First-principles data

r²SCAN run on rhombohedral Sc8Ge3Se4S (R-3m, no. 166) finished: volume of the unit cell (hexagonal axes) = 980.2 Å³, number of formula units Z = 3, volume per atom = 20.42 Å³
PBEsol run on orthorhombic ordered Hf0.25Ti0.75O2 (Immm, no. 71) finished: volume of the unit cell (24 atoms) = 262.2 Å³
r²SCAN run on rhombohedral Zr2PSe2 (R-3m, no. 166) finished: volume of the unit cell (hexagonal axes) = 346.6 Å³, number of atoms in the cell = 15
r2SCAN+rVV10 run on CaZnAs (C2/m) finished: volume of the unit cell = 268.3 Å³, number of atoms in the cell = 12
SevenNet-0+D3(BJ) (machine-learned potential) run on trigonal AlIn2N3 (P3m1, no. 156) finished: volume of the unit cell (6 atoms) = 83.47 Å³
SevenNet-l3i5 (machine-learned potential) run on Cs2NaIrCl6 (Fm-3m) finished: volume of the unit cell = 1152 Å³, number of atoms in the cell = 40
PBEsol run on monoclinic AuOF (C2/m, no. 12) finished: volume of the unit cell = 184.6 Å³, number of formula units Z = 4, volume per atom = 15.38 Å³
PBEsol run on anatase HfO2 (I4_1/amd, no. 141) finished: volume of the unit cell (Z = 4) = 165.0 Å³, volume per atom = 13.75 Å³